HSE06 run on IrCo2 in P-6m2, (11-20) surface plane, film thickness 6.5 Å (remark: not the ground state; doubtful: it includes the strain energy of another functional's geometry) finished: surface energy σ = 2.08 J/m²
r²SCAN+rVV10 with HSE06 band edges run on I4/mcm Ta2Ni(110) on Cmc21 Si2N2O(010) (remark: this method failed a lab check: a barrier's change between two metals on one substrate) finished: Schottky barrier height for electrons = 4.04 eV, Schottky barrier height for holes = 2.61 eV
r²SCAN run on ScZrNS in R3m finished: DOS at the Fermi level = 0.15 per eV per atom
AM05 run on Ag in Fm-3m, +1.6% uniaxial strain along [111], other dimensions held finished: DOS near E_F (about ±0.2 eV) = 0.264 states/eV per atom, mean Fermi velocity ⟨v_F⟩ = 14.14 10⁵ m/s, direction-averaged Drude plasma frequency = 9.140 eV, unscreened plasma energy in the basal plane = 9.158 eV, ω_p ∥ c = 9.104 eV, product of resistivity and electron mean free path, averaged over directions = 8.457 10⁻¹⁶ Ω m²; vs measured: unstrained Ag (Fm-3m): plasma energy = 9 eV (approximate, Drude plasma energy), plasma energy = 9.2 eV (Drude fit with constant interband permittivity), plasma energy = 9.2 eV (optical constants)
r²SCAN with spin–orbit coupling run on C4H6F4Li2N2O11S4 in P-1 finished: VB spin splitting = 0.00 meV, linear-in-k valence-band spin-splitting parameter = 0.00 eV Å, conduction-electron spin splitting = 0.00 meV, CB spin-splitting coefficient α = 0.00 eV Å
HSE06 with spin–orbit coupling run on In0.375Ga0.625As–InP heterointerface, strained to InP (001) finished: conduction band discontinuity ΔE_c (positive if higher in InP) = 0.299 eV, valence band discontinuity ΔE_v (positive if higher in In0.375Ga0.625As) = 0.484 eV, calculated bandgap of In0.375Ga0.625As = 0.602 eV, calculated bandgap of InP = 1.384 eV
r²SCAN+rVV10 run on Pd(100)/GeSe(100) (remark: this method failed a lab check: work of separation) finished: work of separation W_sep = 2.16 J/m²
HSE06 run on Cs2AcNpSe4 in P2/m finished: calculated lowest direct bandgap = 1.88 eV
r²SCAN run on Mg2AgAl3 in R-3m finished: spectral width of the indefinite-permittivity range = 0.00 eV, ⟨ε_2^inter⟩ (800–2500 nm) = 69
HSE06 with spin–orbit coupling run on ordered GeTe0.5Se0.5 in Pmc2_1, electrons as charge carriers finished: maximum power factor per unit relaxation time (PF/τ) at 300 K = 8.4 ×10¹⁰ W/(m K² s), maximum power factor per unit relaxation time (PF/τ) at 600 K = 29 ×10¹⁰ W/(m K² s), maximum power factor per unit relaxation time (PF/τ) at 900 K = 63 ×10¹⁰ W/(m K² s)
HSE06 run on Ti2TaCo3 in P4/mmm, (101) surface, 8.2 Å film finished: DOS near E_F (about ±0.2 eV) = 0.465 states/eV per atom
LDA run on La2PTe in P4/mmm (remark: without LO-TO splitting) finished: highest-frequency Γ mode without LO–TO splitting = 207 cm^-1
HSE06 run on ordered Cs2Rb2Zn0.5Hg0.5Bi2 in C2/m, under 1 GPa pressure (remark: doubtful) finished: harmonic average of the effective mass of holes over crystal directions = 1.065 m0
HSE06 run on PbPuO4 in Pbcm finished: calculated band gap = 1.89 eV
r²SCAN run on Ti2TaGe2 in P4/mbm, (100) surface plane, film thickness 10.2 Å finished: surface energy σ = 2.49 J/m²
r²SCAN run on Sr2La2O5 in Cmce finished: electron density-of-states effective mass = 1.7 m0, conduction-band effective DOS at 300 K = 5.7e+19 cm^-3, energy separation between the two lowest conduction bands = 0.56 eV, hole effective mass = 2.2 m0, hole density-of-states effective mass = 4.5 m0, effective density of states for holes at T = 300 K = 2.4e+20 cm^-3
B3LYP run on SrMn2As2 in P-3m1 (remark: in its own antiferromagnetic order) finished: magnetic moment = 0.00 μB/atom
r²SCAN run on stannite-type Cu2ZnGeS4 finished: E_f = -0.56 eV/atom
r²SCAN with HSE06 band edges run on InTa(PO4)2(SO4) in Cc, Sn on In's site, in the growth that favours it most finished: energy of formation for net charge +1 with the electron chemical potential at the VBM = -2.98 eV, energy of formation for net charge 0 with the electron chemical potential at the VBM = 0.61 eV, energy of formation for net charge -1 with the electron chemical potential at the VBM = 5.53 eV
PBEsol run on NpOs2Si2 in I4/mmm, substitutional Cu on the Os site, 1 out of 10 finished: substitution energy E_sub = 0.57 eV
r²SCAN run on Ca3NiGa3Ge2 in P-62m finished: electric field gradient V_zz at Ge = -17.4 ×10²¹ V/m², (V_xx − V_yy)/V_zz at the Ge site = 0.00, unsigned quadrupole coupling constant (QCC) of Ge = 82.4 MHz, maximum germanium nuclear quadrupole resonance (NQR) frequency = 13.7 MHz
r²SCAN run on YSc2Mg3 in P4/mmm finished: intraband plasma frequency = 3.43 eV, root mean square (RMS) electron velocity on the Fermi surface = 3.39 ×10⁵ m/s, λ × ρ_0 = 15.6 ×10⁻¹⁶ Ω m², minimum plasma frequency = 3.21 eV, ω_p,max = 3.53 eV, electrical resistivity times electron mean free path (ρ·λ) for transport along the best axis = 15.0 ×10⁻¹⁶ Ω m²
HSE06 run on ordered Mg0.25Cd0.5Zn0.25O in Imma, substitutional Al on the Mg site (remark: further charges may be stable) finished: (0/+1) defect level above the top of the valence band = 1.92 eV, (0/+1) defect level below the bottom of the conduction band = 0.00 eV
r²SCAN run on ordered TiPtSn0.75Si0.25 in Pmm2 (remark: doubtful) finished: effective mass of electrons = 0.62 m0